In the lab, MoF5 (monoclinic, C2/m) shows a standard entropy of 178.7 J/(mol K) (298 K). At the r2SCAN+U+rVV10 level, orthorhombic molybdenum fluoride (MoF5) in Pbcm shows a vibrational entropy (50 K) of 24.6 J/(mol K), a vibrational entropy (100 K) of 60.6 J/(mol K), a vibrational entropy (200 K) of 120.0 J/(mol K), a vibrational entropy (298 K) of 164.4 J/(mol K), a vibrational entropy (600 K) of 256.2 J/(mol K) and a vibrational entropy (1000 K) of 329.4 J/(mol K). At the r²SCAN level, triclinic La2Y3Mg intermetallic in P-1 shows an energy above hull of 58 meV/atom, a cohesive energy of 3.64 eV/atom, a states at Fermi level of 1.13 per eV per atom, an unenhanced Sommerfeld coefficient of 16.02 mJ/(mol K²) and a density of 4.77 g/cm³.